NbTiSbO6 (space group C2)
functional: an independent-particle absorption spectrum (r²SCAN, shifted to HSE06's gap)
birefringence Δn at 589 nm: 0.112
index of refraction at 589 nm: 2.47
computed absorption onset relative to the band gap: 0.04 eV

Sn3O4 (space group P21/c)
functional: an independent-particle absorption spectrum (r²SCAN, shifted to HSE06's gap)
birefringence Δn at 589 nm: 0.133
index of refraction at 589 nm: 2.42
computed absorption onset relative to the band gap: 0.38 eV

W4P4Se5S6 (space group P3)
functional: an independent-particle absorption spectrum (r²SCAN+rVV10, shifted to HSE06's gap)
birefringence Δn at 589 nm: 0.696
index of refraction at 589 nm: 3.33
computed absorption onset relative to the band gap: 0.20 eV

K2In2SiS4 (space group P21)
functional: an independent-particle absorption spectrum (r²SCAN, shifted to HSE06's gap)
birefringence Δn at 589 nm: 0.288
index of refraction at 589 nm: 2.58
computed absorption onset relative to the band gap: 0.07 eV

SnInBr3 (space group Cmcm)
functional: an independent-particle absorption spectrum (r²SCAN+rVV10, shifted to HSE06's gap)
birefringence Δn at 589 nm: 0.130
index of refraction at 589 nm: 2.72
computed absorption onset relative to the band gap: 0.29 eV

BaCuScTe3 (space group Cmcm)
functional: an independent-particle absorption spectrum (r²SCAN+rVV10, shifted to HSE06's gap)
birefringence Δn at 589 nm: 0.807
index of refraction at 589 nm: 3.67
computed absorption onset relative to the band gap: 0.44 eV

SnInO3F (space group Amm2)
functional: an independent-particle absorption spectrum (r²SCAN+rVV10, shifted to HSE06's gap)
birefringence Δn at 589 nm: 0.107
index of refraction at 589 nm: 1.90
computed absorption onset relative to the band gap: 0.59 eV

TiMgSr3N4 (space group Pnna)
functional: an independent-particle absorption spectrum (r²SCAN, shifted to HSE06's gap)
birefringence Δn at 589 nm: 0.090
index of refraction at 589 nm: 2.42
computed absorption onset relative to the band gap: 0.12 eV

Sr3B2Se6 (space group R-3c)
functional: an independent-particle absorption spectrum (r²SCAN+rVV10, shifted to HSE06's gap)
birefringence Δn at 589 nm: 0.439
index of refraction at 589 nm: 2.37
computed absorption onset relative to the band gap: 0.27 eV

TcSr2LiO6 (space group I4/m)
functional: an independent-particle absorption spectrum (r²SCAN, shifted to HSE06's gap)
birefringence Δn at 589 nm: 0.036
index of refraction at 589 nm: 2.81
computed absorption onset relative to the band gap: 0.35 eV

MgAsS3 (space group C2/m)
functional: an independent-particle absorption spectrum (r²SCAN, shifted to HSE06's gap)
birefringence Δn at 589 nm: 0.367
index of refraction at 589 nm: 2.48
computed absorption onset relative to the band gap: 0.24 eV

MoCsAsO6 (space group P43)
functional: an independent-particle absorption spectrum (r²SCAN, shifted to HSE06's gap)
birefringence Δn at 589 nm: 0.038
index of refraction at 589 nm: 2.35
computed absorption onset relative to the band gap: 0.12 eV

Ta2Li4O5 (space group Pmma)
functional: an independent-particle absorption spectrum (r²SCAN+rVV10, shifted to HSE06's gap)
birefringence Δn at 589 nm: 1.105
index of refraction at 589 nm: 2.75
computed absorption onset relative to the band gap: 0.05 eV

beta-SnF2 (space group P212121)
functional: an independent-particle absorption spectrum (r²SCAN, shifted to HSE06's gap)
birefringence Δn at 589 nm: 0.044
index of refraction at 589 nm: 1.86
computed absorption onset relative to the band gap: 0.70 eV

AgLi3Te4 (space group Pnma)
functional: an independent-particle absorption spectrum (r²SCAN+rVV10, shifted to HSE06's gap)
birefringence Δn at 589 nm: 1.650
index of refraction at 589 nm: 3.93
computed absorption onset relative to the band gap: 0.21 eV

TaCaNaS4 (space group Pnma)
functional: an independent-particle absorption spectrum (r²SCAN+rVV10, shifted to HSE06's gap)
birefringence Δn at 589 nm: 0.115
index of refraction at 589 nm: 2.26
computed absorption onset relative to the band gap: 0.02 eV